DFT results

compound  space group  case  theory  remark  result
TiTa2Si6  C222, no. 21  -  GGA-PBEsol  -  lowest optical phonon frequency at Γ (imaginary shown as negative) 103.5 1/cm; λe-ph 0.173; electron mean free path at 300 K 20.83 nm
Ta2NbIr  P42/mmc, no. 131  -  SevenNet-l3i5 (machine-learned potential)  -  lowest optical phonon frequency at Γ (imaginary shown as negative) 16.77 1/cm
K2CaMgAs2  P-4m2, no. 115  -  vdW-DF3-opt1  -  lowest optical phonon frequency at Γ (imaginary shown as negative) 79.84 1/cm
MnCo  Pmma, no. 51  +1% (001) biaxial strain, out-of-plane dimension fixed  GGA-PBEsol  -  lowest optical phonon frequency at Γ (imaginary shown as negative) 154.9 1/cm
GeSiC  P3m1, no. 156  under uniaxial strain of -3% in the [0001] direction, other dimensions fixed  GGA-PBEsol  -  lowest optical phonon frequency at Γ (imaginary shown as negative) 73.36 1/cm
InAlAsSb  Pmm2, no. 25  uniaxial strain ε = +1.2% along [010]  r2SCAN meta-GGA  -  lowest optical phonon frequency at Γ (imaginary shown as negative) 37.51 1/cm
MgZn3Se3Te  P3m1, no. 156  +1% (11-20) biaxial strain, out-of-plane dimension fixed  PET-OMAD-S (machine-learned potential)  -  lowest optical phonon frequency at Γ (imaginary shown as negative) 36.99 1/cm
Mg2CdZn2Se5  I-4m2, no. 119  -  WC  -  lowest optical phonon frequency at Γ (imaginary shown as negative) 31.28 1/cm
GeHfO3  R3m, no. 160  -  GGA-PBEsol  -  lowest optical phonon frequency at Γ (imaginary shown as negative) 160.9 1/cm; ε∞ (isotropic average) 4.926; mean κ_lat (T = 300 K) 8.288 W/(m·K); lattice contribution to the thermal conductivity normal to the c axis at 300 K 9.314 W/(m·K); c-axis component of the lattice thermal conductivity tensor at 300 K 6.238 W/(m·K); average lattice thermal conductivity of the isotopically pure crystal at 300 K 8.366 W/(m·K)
LiSrSb  P4/nmm, no. 129  -  PET-MAD-S 1.6 (machine-learned potential)  -  lowest optical phonon frequency at Γ (imaginary shown as negative) 81.17 1/cm
In4BP5  R3m, no. 160  -  r2SCAN meta-GGA  -  lowest optical phonon frequency at Γ (imaginary shown as negative) 40.50 1/cm
FrNiH  Cmcm, no. 63  -  BEEF-vdW  -  lowest optical phonon frequency at Γ (imaginary shown as negative) 32.52 1/cm
L12 VPd3  -  under uniaxial strain of +2.25% in the [111] direction, other dimensions fixed  HISS  not the ground state; doubtful  lowest optical phonon frequency at Γ (imaginary shown as negative) 119.4 1/cm
Sr2Cu2PAs  P-6m2, no. 187  -  r2SCAN meta-GGA  -  lowest optical phonon frequency at Γ (imaginary shown as negative) 87.67 1/cm
MgZn4O5  I-4m2  -  vdW-DF2  -  lowest optical phonon frequency at Γ (imaginary shown as negative) 90.89 1/cm
YClBr2  C2/m, no. 12  -  HSE06+D3  -  lowest optical phonon frequency at Γ (imaginary shown as negative) 39.79 1/cm